At the optB88-vdW level, SnSbSe3 (space group R-3) (remark: without LO-TO splitting) shows a highest-frequency Γ mode without LO–TO splitting of 220 cm⁻¹. At the r²SCAN level, LaPtGa (space group Pnma) (remark: without LO-TO splitting) shows a highest-frequency Γ mode without LO–TO splitting of 183 cm⁻¹. At the r²SCAN level, MgCd2S3 (space group I-4m2) (remark: without LO-TO splitting) shows a highest-frequency Γ mode without LO–TO splitting of 352 cm⁻¹. According to PBEsol, IrCuS4 (space group P2/m) (remark: without LO-TO splitting) has a highest-frequency Γ mode without LO–TO splitting of 416 cm⁻¹. At the PBEsol level, Sn2PbSi5 (space group Cm) (remark: without LO-TO splitting) shows a highest-frequency Γ mode without LO–TO splitting of 477 cm⁻¹. According to r²SCAN, Lu2FeS4 (space group Fd-3m) (remark: without LO-TO splitting) has a highest-frequency Γ mode without LO–TO splitting of 347 cm⁻¹. According to PBEsol, Cs3TaS2Se2 (space group Fmm2) (biaxial ε∥ = -2%, (001) plane) (remark: without LO-TO splitting) has a highest-frequency Γ mode without LO–TO splitting of 430 cm⁻¹. According to r²SCAN, Gd3Pb7 (space group Cmmm) (remark: without LO-TO splitting) has a highest-frequency Γ mode without LO–TO splitting of 116 cm⁻¹.